First-principles data

r²SCAN run on (10-10)-oriented MnPtF6 surface [R-3], 4.5 Å thin film (remark: not the ground state) finished: net moment = 0.46 μB per atom
HSE run on K2Ru(NO)(NO2)2Cl3 [P21/m] finished: calculated least direct gap = 3.60 eV, calculated band gap with spin-orbit coupling = 3.51 eV
r²SCAN run on zinc-blende InP [F-43m], S-Se pair (S(P)–Se(P)) finished: lowest energy found relative to the nearest pair (charge +2, 5.91 Å apart) = -0.08 eV
r²SCAN run on NaPbTi2O6 [C2/c] finished: states at the Fermi level per eV per atom of its element (Pb 6s) = 0.54, states at the Fermi level per eV per atom of its element (Pb 6p) = 0.005, states at the Fermi level per eV per atom of its element (Ti 3d) = 0.10, states at the Fermi level per eV per atom of its element (O 2p) = 0.13
r2SCAN+rVV10 run on FrHBr2 [C2/c] finished: mean electron mass = 0.39 electron masses
r²SCAN run on MoCr7 [R-3m] finished: electrons per atom (filled shells, Mo 4d) = 5.3, band centre from the Fermi level (filled shells, Mo 4d) = -2.89 eV, electrons per atom (filled shells, Cr 3d) = 5.0, band centre from the Fermi level (filled shells, Cr 3d) = -2.55 eV
r²SCAN run on DyRu2P2 [I4/mmm] finished: absorption of a small sphere in water (400 to 700 nm) = 16 μm²/μm³, absorption of a small sphere in water (700 to 1350 nm) = 5.8 μm²/μm³
DFT-LDA run on BaRuIrAs2 [I-4m2] finished: volume = 20.6 Å³ per atom
MACE-MPA-0 (machine-learned potential) run on Ta2Pd3Ag [P4mm] finished: energy of formation = -0.26 eV per atom
r²SCAN run on ZnSe(001) covered by YRh5 finished: interface energy = -0.59 J/m²
SevenNet-l3i5 (machine-learned potential) run on KNbO3 [P4mm], ε_[001] = -1%, uniaxial finished: lowest optical phonon at the zone centre (negative if imaginary) = -140.2 cm⁻¹
r²SCAN run on LuAsSe [Pnma] finished: states at the Fermi level per eV per atom of its element (Lu 5d) = 0.004, states at the Fermi level per eV per atom of its element (Lu 4f) = 0.00, states at the Fermi level per eV per atom of its element (As 4s) = 0.003, states at the Fermi level per eV per atom of its element (As 4p) = 0.023, states at the Fermi level per eV per atom of its element (Se 4p) = 0.002
r²SCAN run on SrMg2AuSn [I4mm] finished: quadrupole coupling size (Mg) = 0.411 MHz, highest NQR line (Mg) = 0.109 MHz, field gradient Vzz (Sn) = 13.2 ×10²¹ V/m², field gradient's asymmetry (Sn) = 0.00
r2SCAN with HSE06's shift run on non-crystalline Ga2O3–MgO–In2O3–SnO2 (27.4 mol% Ga2O3, 43 mol% MgO, 20.7 mol% In2O3, 8.9 mol% SnO2) (remark: a learned potential made the glass) finished: refractive index at 633 nm = 1.925
r²SCAN run on Hf3Rh2Zn3 [P-62m] (remark: metallic, and in good metals electrons carry most of the heat) finished: bulk over shear modulus = 3.08, longitudinal sound speed = 4.15 km/s, transverse sound speed = 1.97 km/s, mean sound speed = 2.22 km/s, Debye temperature = 255 K, minimum lattice thermal conductivity = 0.67 W/(m K)
r²SCAN run on ordered KBr0.5Cl0.5 [P-6m2] finished: density = 1.919 g/cm³, mean distance to the nearest neighbour = 3.171 Å, mean distance from Cl to its 5 nearest neighbours = 3.185 Å, mean distance from Br to its 5 nearest neighbours = 3.185 Å
r²SCAN run on (061)-oriented Ta5W2Mo2B2 surface [Cmmm] finished: surface energy = 3.55 J/m²
r²SCAN run on V4GeC2 [Cmcm] finished: states at the Fermi level per eV per atom of its element (V 3d) = 0.95, states at the Fermi level per eV per atom of its element (Ge 4s) = 0.009, states at the Fermi level per eV per atom of its element (Ge 4p) = 0.089, states at the Fermi level per eV per atom of its element (C 2p) = 0.057
r²SCAN run on Dy3GaO6 [Cmc2_1] finished: electron mass (along c) = 0.44 m_e, electron mass (along a) = 0.46 m_e, electron mass (along b) = 0.48 m_e
HSE run on WGe2 [I4/mmm], Sc substitutional on W (Sc(W)), 1 out of 9 finished: density of states within about 0.4 eV of the Fermi level = 0.207 states/eV per atom
r2SCAN + SOC run on In5As3S3 [Pmm2], electrons (remark: The undoped crystal's own electrons and holes change the coefficient by 10 μV/K or more up to 10¹⁸ per cm³ at 900 K, and the second set's often at heavier doping and lower temperature too. Those values hang on the gap, and on giving electrons and holes the same relaxation time. r2SCAN usually makes a gap too narrow. HSE06 gives these bands a gap of 0.98 eV) finished: highest power factor over relaxation time (300 K) = 1.3 ×10¹⁰ W/(m K² s), highest power factor over relaxation time (600 K) = 3.5 ×10¹⁰ W/(m K² s), highest power factor over relaxation time (900 K) = 6.3 ×10¹⁰ W/(m K² s)
r²SCAN run on Cu5Au2Zn5 [C2/m] finished: unscreened plasma energy of free electrons = 8.14 eV, least unscreened plasma energy over polarisations = 7.86 eV, lowest plasmon = 10.76 eV, plasmonic quality −ε1/ε2 at 633 nm = 2.9, sunlight absorbed by an opaque piece = 19 %, daylight through a 10 nm film = 43 %
r²SCAN run on FrOsF6 [R-3] finished: distance to the next conduction band of its spin = 0.01 eV, hole density of states mass = 49 m_e, effective density of valence states at 300 K = 8.7e+21 per cm³, distance to the next valence band of its spin = 0.00 eV
r²SCAN run on ordered Mg0.5Hg0.5SnAs1.5P0.5 [P1] finished: lowest optical phonon at the zone centre (negative if imaginary) = 40.28 cm⁻¹
PET-OMat-S (machine-learned potential) run on WNb5 [C2/m] finished: lowest optical phonon at the zone centre (negative if imaginary) = 120.7 cm⁻¹
r2SCAN+U run on CaV2O6 [C2/m] finished: electronic permittivity = 3.73, lowest optical vibration at Γ = 114 cm⁻¹, highest vibration at Γ, with the longitudinal shift = 1052 cm⁻¹, lowest polar vibration = 125 cm⁻¹, static birefringence = 1.40
r²SCAN run on Fe3GePo2 [P6_3/mmc] (remark: the magnetic order is undecided) finished: largest atomic moment = 2.80 μB, magnetisation = 0.66 T, size of the spin polarisation at Fermi level = 2 %, lead of parallel spins over the best other order = 2 meV per magnetic atom
r2SCAN+rVV10 run on C4H14Al2N2O10P2 [P2_1/c] finished: hole density of states mass = 13 m_e, effective density of valence states at 300 K = 1.2e+21 per cm³, distance to the next valence band = 0.00 eV
r2SCAN+rVV10 with HSE06 band edges run on BaLaAuSeS2 [Cmcm], N on S's site, in the growth that favours it most (remark: further charges may be stable) finished: formation energy with Fermi level in mid gap = 3.63 eV
r2SCAN+rVV10 run on MgHg2S3 [Cmc2_1] finished: energy above hull = 53 meV/atom, cohesive energy = 2.76 eV/atom, density = 5.90 g/cm³, formation energy with spin-orbit coupling = -0.682 eV/atom
r2SCAN+U run on Sr3NbV2O9 [P2] finished: electron density of states mass = 8.9 m_e, effective density of conduction states at 300 K = 6.6e+20 per cm³, distance to the next conduction band of its spin = 0.02 eV, hole mass = 2.9 m_e, hole density of states mass = 8.8 m_e, effective density of valence states at 300 K = 6.6e+20 per cm³
r²SCAN run on Rb2SiS3 [C2/m] finished: density = 2.72 g/cm³, energy above competing phases = -40 meV/atom, cohesive energy = 3.82 eV/atom